{"formula": "cubic tin(II) telluride", "xc": "PBEsol", "cell volume V [Å³]": 248.9, "number of formula units Z": 4, "volume per atom [Å³]": 31.11}
{"formula": "CaPtP (calcium platinum phosphide)", "sg": "P63/mmc", "xc": "PBEsol", "cell volume V [Å³]": 117.4, "number of formula units Z": 2}
{"formula": "Fe5B2Ga", "sg": "I4/mcm", "xc": "r2SCAN", "cell volume V (Z = 4) [Å³]": 328.7, "volume per atom [Å³]": 10.27}
{"formula": "InGa3P3As", "sg": "P3m1", "xc": "PBEsol", "cell volume V (8 atoms) [Å³]": 176.1}